Calculated properties

compound & space group & theory & elastic tensor component C44 [GPa] & elastic tensor component C55 [GPa] & elastic tensor component C66 [GPa] & elastic tensor component C15 [GPa] & elastic tensor component C25 [GPa] & elastic tensor component C35 [GPa] \\
\hline
MnHf₂S₄ & C2/m, #12 & r2SCAN & 45.7 & 35.9 & 52.0 & -5.1 & -3.5 & -8.3 \\